r2SCAN run on As3 Ge1 Rh4 (Pm, #6) finished: C46 = 0.6 GPa
r2SCAN run on Ag2 Sc3 Sn1 (Cmmm, #65) finished: C44 = 41.9 GPa, C55 = 51.9 GPa, C66 = 17.1 GPa
r2SCAN run on CaTeO3 (P21) finished: C44 = 22.7 GPa, C55 = 18.6 GPa, C66 = 16.2 GPa, C15 = -4.0 GPa, C25 = 5.4 GPa, C35 = -9.9 GPa
r²SCAN+rVV10 run on In1 Te3 Y4 (Cmmm, #65) finished: C44 = 21.0 GPa, C55 = 66.2 GPa, C66 = 23.2 GPa
r2SCAN run on Al4 Ir1 La2 Pt3 (P4̄m2, #115) finished: C11 = 170 GPa, C12 = 122 GPa, C13 = 104 GPa, C33 = 172 GPa, C44 = 51.7 GPa, C66 = 34.4 GPa
r²SCAN+rVV10 run on Ag1 Te2 Y1 (P3m1, #156) finished: C11 = 75.8 GPa, C12 = 38.6 GPa, C13 = 37.2 GPa, C33 = 68.2 GPa, C44 = 7.6 GPa, C14 = 1.0 GPa
r2SCAN run on Al6 Cr1 (Cmcm, #63) finished: C11 = 207 GPa, C12 = 43.4 GPa, C13 = 46.2 GPa, C22 = 164 GPa, C23 = 69.5 GPa, C33 = 142 GPa
r2SCAN run on Al2 Zr3 (P4₂/mnm, #136) finished: C11 = 194 GPa, C12 = 64.8 GPa, C13 = 79.4 GPa, C33 = 165 GPa, C44 = 84.3 GPa, C66 = 74.2 GPa
r2SCAN run on Rh2 Sc3 Y1 (Pmc2₁, #26) finished: C11 = 107 GPa, C12 = 80.6 GPa, C13 = 74.5 GPa, C22 = 110 GPa, C23 = 64.5 GPa, C33 = 112 GPa
r2SCAN run on Sr3Ni4Al2 (C2/m) finished: C46 = 6.2 GPa
r²SCAN+rVV10 run on Sr2Sc2Bi2As (I4/mmm) finished: C11 = 120 GPa, C12 = 19.1 GPa, C13 = 12.4 GPa, C33 = 98.7 GPa, C44 = 16.2 GPa, C66 = 24.2 GPa
r2SCAN run on Ir1 P2 (P2₁/c, #14) finished: C11 = 401 GPa, C12 = 87.5 GPa, C13 = 100 GPa, C22 = 504 GPa, C23 = 86.1 GPa, C33 = 434 GPa